Computed values

Compound, Space group, Theory, Remark, Result
Sc3PtNi2, P4/mmm, DFT (PBEsol), -, conventional cell volume 95.66 Å³; number of atoms in the cell 6
SrAl2Si2O8, P-3c1, DFT (r2SCAN), -, volume of the unit cell 355.7 Å³; number of atoms in the cell 26
monoclinic Mg6SSe5, C2/m, DFT (r2SCAN), -, volume of the unit cell 480.2 Å³; number of atoms in the cell 24
Sc3MoN, Pm-3m, DFT (PBEsol), -, conventional cell volume 82.14 Å³; number of formula units Z 1
Au9Sn, C2/m, PET-OMat-S (machine-learned potential), -, conventional cell volume 371.1 Å³; number of atoms in the cell 20; volume per atom 18.56 Å³
rhombohedral Ta4Ti, R-3m, r2SCAN+SOC, -, unit cell volume (hexagonal axes) 267.1 Å³; number of formula units Z 3
tetragonal Cu4Pt5Sb, P4/m, DFT (r2SCAN), -, cell volume (10 atoms) 143.3 Å³
monoclinic Na2NbO6Ru, P21/c, DFT (r2SCAN), -, volume of the conventional unit cell 225.4 Å³; number of formula units Z 2; volume per atom 11.27 Å³
MoAl, P4/nmm, PET-OMAD-S (machine-learned potential), -, volume of the unit cell (Z = 2) 60.00 Å³
orthorhombic CaCoLaNi, Amm2, DFT (PBEsol), -, cell volume V 168.1 Å³; number of formula units Z 2
Cu3Au-type Pt3Sn, -, WC, -, unit cell volume 65.49 Å³; number of formula units Z 1
hexagonal BaBeGe, P63/mmc, DFT (r2SCAN), -, unit cell volume (Z = 2) 149.6 Å³; volume per atom 24.93 Å³
orthorhombic BaO6SrTiZr, Pmm2, DFT (PBEsol), -, volume of the conventional unit cell 134.5 Å³; number of formula units Z 1
orthorhombic As4BeGe2Hg, Ama2, DFT (r2SCAN), -, volume of the unit cell 719.6 Å³; number of atoms in the cell 32; volume per atom 22.49 Å³
orthorhombic chromium(III) oxide chloride, Pmmn, DFT (r2SCAN), -, unit cell volume (6 atoms) 98.88 Å³
tetragonal O6SnSr2Zr, P4/mmm, MACE-MPA-0 (machine-learned potential), -, unit cell volume (10 atoms) 143.2 Å³
cubic diiron trioxide, Ia-3, DFT (PBEsol), doubtful, unit-cell volume 780.3 Å³; number of formula units Z 16
trigonal AlFeGaN4Sc, P3m1, DFT (r2SCAN), -, unit cell volume (Z = 2) 179.5 Å³
orthorhombic Al4IrZn2, Cmcm, DFT (r2SCAN), -, unit cell volume (28 atoms) 426.4 Å³; volume per atom 15.23 Å³
rhombohedral As5LaY4, R-3m, SevenNet-0 (machine-learned potential), -, unit cell volume (hexagonal axes) 773.6 Å³; number of atoms in the cell 30
trigonal lanthanum aluminium oxide, P3m1, DFT (PBE), -, unit cell volume (5 atoms) 69.03 Å³
Na3Al3W2O12, Ia-3d, DFT (r2SCAN), -, volume of the conventional unit cell (Z = 8) 1830 Å³
L12 Fe3Pt, -, MEAM (force field), -, unit cell volume (Z = 1) 50.44 Å³
tetragonal La10OSe14, I41/acd, DFT (r2SCAN), -, cell volume (200 atoms) 5420 Å³
orthorhombic praseodymium orthogallate, Imma, DFT (r2SCAN), -, volume of the conventional unit cell 233.0 Å³; number of atoms in the cell 20
rhombohedral ScTe2Tl, R-3m, r2SCAN+rVV10, -, "unit cell volume (hexagonal axes, Z = 3) 373.3 Å³"
rhombohedral N6ScTa3, R3, DFT (r2SCAN), -, unit-cell volume (hexagonal axes) 351.0 Å³; number of atoms in the cell 30
orthorhombic NiSiZr, Pnma, DFT (r2SCAN), -, volume of the unit cell (Z = 4) 178.2 Å³
monoclinic Ag2AuCu4In2, C2/m, DFT (r2SCAN), -, volume of the unit cell (18 atoms) 281.6 Å³; volume per atom 15.64 Å³
Ca2CuZn2P3, P63/mmc, DFT (r2SCAN), -, unit cell volume 299.7 Å³; number of formula units Z 2
tetragonal AgTaZn, P4/nmm, PET-OMat-S (machine-learned potential), -, cell volume (Z = 2) 100.9 Å³
orthorhombic Al2GaPSb2, Imm2, PET-OMat-S (machine-learned potential), -, unit cell volume (12 atoms) 321.2 Å³; volume per atom 26.77 Å³